First-principles data

Formula & Symmetry & Functional & Maximum e$_{33}$ over all directions [C/m²] & Maximum longitudinal piezoelectric coefficient d$_{33}$* [pC/N] & Highest piezoelectric d constant for shear deformation [pC/N] & Hydrostatic piezoelectric strain coefficient (magnitude) [pC/N] & Maximum longitudinal piezoelectric voltage coefficient g$_{33}$* [mV m/N] & Maximum k_t² [%] \\
\hline
SrCaZnN2 & I4mm & r²SCAN & 0.60 & 4.3 & 6.5 & 2.2 & 31.9 & 1.3 \\